{"formula": "ZrVB₃", "sg": "Cmcm", "xc": "DFT-r2SCAN", "B–B nearest-neighbor distance [Å]": 1.80, "V–B nearest-neighbor distance [Å]": 2.28, "Zr–B nearest-neighbor distance [Å]": 2.47}
{"formula": "YbAu₃Ga₇", "sg": "R3̄c", "xc": "DFT-r2SCAN", "Au–Ga nearest-neighbor distance [Å]": 2.59, "Yb–Ga nearest-neighbor distance [Å]": 3.24}
{"formula": "Rb3TlBe2F8", "sg": "P-3m1", "xc": "DFT-r2SCAN", "Be–F nearest-neighbor distance [Å]": 1.52, "Rb–F nearest-neighbor distance [Å]": 2.62, "Tl–F nearest-neighbor distance [Å]": 2.69}
{"formula": "BaSr₄In", "sg": "P4/mmm", "xc": "DFT-r2SCAN", "Sr–In nearest-neighbor distance [Å]": 3.52, "Sr–Sr nearest-neighbor distance [Å]": 3.98, "Ba–Ba nearest-neighbor distance [Å]": 4.10}
{"formula": "K₂NpTe₃", "sg": "C2/m", "xc": "r²SCAN+rVV10", "Np–Te nearest-neighbor distance [Å]": 3.08, "K–Te nearest-neighbor distance [Å]": 3.35}
{"formula": "C14 W₂Ni₃Si", "xc": "DFT-r2SCAN", "Ni–Ni nearest-neighbor distance [Å]": 2.32, "Ni–Si nearest-neighbor distance [Å]": 2.33, "W–Ni nearest-neighbor distance [Å]": 2.71}
{"formula": "CeCuOTe", "sg": "P2₁/m", "xc": "DFT-r2SCAN", "Ce–O nearest-neighbor distance [Å]": 2.35, "Cu–Te nearest-neighbor distance [Å]": 2.62}
{"formula": "In3GaBr6", "sg": "Cmc21", "xc": "r²SCAN+rVV10", "Ga–Br nearest-neighbor distance [Å]": 2.32, "In–Br nearest-neighbor distance [Å]": 2.95}
{"formula": "Pu(BF₄)₃", "sg": "P6₃/m", "xc": "r²SCAN+U", "B–F nearest-neighbor distance [Å]": 1.33, "Pu–F nearest-neighbor distance [Å]": 2.43}
{"formula": "EuZn₂As₂", "sg": "P3̄m1", "xc": "DFT-r2SCAN", "Zn–As nearest-neighbor distance [Å]": 2.53, "Eu–As nearest-neighbor distance [Å]": 3.07}
{"formula": "CaV2F12", "sg": "P-1", "xc": "r²SCAN+rVV10", "V–F nearest-neighbor distance [Å]": 1.71, "Ca–F nearest-neighbor distance [Å]": 2.25}
{"formula": "Sr3Ca2LaTe6", "sg": "C2/m", "xc": "r²SCAN+rVV10", "Ca–Te nearest-neighbor distance [Å]": 3.19, "La–Te nearest-neighbor distance [Å]": 3.24, "Sr–Te nearest-neighbor distance [Å]": 3.28}
{"formula": "Pr₆Fe₁₃Pb", "sg": "I4/mcm", "xc": "DFT-r2SCAN", "Fe–Fe nearest-neighbor distance [Å]": 2.43, "Pr–Fe nearest-neighbor distance [Å]": 3.09, "Pr–Pb nearest-neighbor distance [Å]": 3.42}
{"formula": "Y3ZrIr8", "sg": "R3m", "xc": "DFT-r2SCAN", "Ir–Ir nearest-neighbor distance [Å]": 2.63, "Y–Ir nearest-neighbor distance [Å]": 3.07, "Zr–Ir nearest-neighbor distance [Å]": 3.08}
{"formula": "ordered Na₁.₅Li₀.₅CO₃", "sg": "C2/m", "xc": "DFT-r2SCAN", "C–O nearest-neighbor distance [Å]": 1.29, "Li–O nearest-neighbor distance [Å]": 2.12, "Na–O nearest-neighbor distance [Å]": 2.29}
{"formula": "Y3GaC", "sg": "Pm-3m", "xc": "DFT-r2SCAN", "Y–C nearest-neighbor distance [Å]": 2.43, "Y–Ga nearest-neighbor distance [Å]": 3.43}